Computed values

Within r2SCAN+rVV10, Mg₃CdTe₄ (P4̄3m) is found to have a ratio of bulk to shear moduli (K/G) of 3.00, a speed of longitudinal sound waves of 3.65 km s⁻¹, a speed of sound (transverse waves) of 1.75 km s⁻¹, an average elastic wave velocity vm of 1.97 km s⁻¹, a ΘD of 182 K and a lower limit of lattice thermal conductivity of 0.38 W m-1 K-1. Na3SnCl6 (R3) was studied in r2SCAN+rVV10, where its electron eff. mass (ab plane) equals 11 m_e and its me*[001] equals 37 m_e.